Ta2MnCo3Ir2 (space group Fmmm)
functional: r2SCAN
maximum atomic magnetic moment μ_max: 3.20 Bohr magnetons
μ0M: 0.59 T
spin polarization ratio at the Fermi energy (absolute value): 70 %
energy change from FM to the most stable non-FM ordering: 20 meV per magnetic atom

CrAlCl6 (space group R3, rhombohedral)
functional: r2SCAN+U
remark: the magnetic order is undecided
maximum atomic magnetic moment μ_max: 2.74 Bohr magnetons
μ0M: 0.19 T
energy change from FM to the most stable non-FM ordering: 0.0 meV per magnetic atom

WMnKF6 (space group P4mm, tetragonal)
functional: r2SCAN+U
maximum atomic magnetic moment μ_max: 4.21 Bohr magnetons
μ0M: 0.00 T
energy change from FM to the most stable non-FM ordering: -37 meV per magnetic atom

Al2Co15Y2 (space group R-3m, rhombohedral)
functional: r2SCAN
maximum atomic magnetic moment μ_max: 1.83 Bohr magnetons
μ0M: 1.12 T
spin polarization ratio at the Fermi energy (absolute value): 46 %
energy change from FM to the most stable non-FM ordering: 133 meV per magnetic atom

AlTiSe3 (space group Pnma)
functional: r2SCAN
remark: the magnetic order is undecided
maximum atomic magnetic moment μ_max: 0.78 Bohr magnetons
μ0M: 0.00 T
spin polarization ratio at the Fermi energy (absolute value): 0.0 %
energy change from FM to the most stable non-FM ordering: -3 meV per magnetic atom

CoCuCa2O4 (space group P4/mmm, tetragonal)
functional: r2SCAN+U
maximum atomic magnetic moment μ_max: 2.41 Bohr magnetons
μ0M: 0.00 T
spin polarization ratio at the Fermi energy (absolute value): 0.0 %
energy change from FM to the most stable non-FM ordering: -50 meV per magnetic atom

WICl2 (space group Cmcm, orthorhombic)
functional: r2SCAN+U+rVV10
maximum atomic magnetic moment μ_max: 1.85 Bohr magnetons
μ0M: 0.00 T

FeSb (space group Cmcm)
functional: r2SCAN
maximum atomic magnetic moment μ_max: 2.52 Bohr magnetons
μ0M: 0.00 T
spin polarization ratio at the Fermi energy (absolute value): 0.0 %